First-principles data

MgLa6In (No. 8), neutral vacancy on the lanthanum sublattice (V_La) (site 5 of 6), 24-atom supercell | DFT-PBE | density of states within about 0.4 eV of the Fermi level 1.386 states/eV per atom
LaB3C3 (R3m) | optB88-vdW | density of states within about 0.4 eV of the Fermi level 0.186 states/eV per atom
CuO (No. 131), neutral oxygen self-interstitial (O_i), 32-atom supercell | DFT-PBEsol | density of states within about 0.4 eV of the Fermi level 0.515 states/eV per atom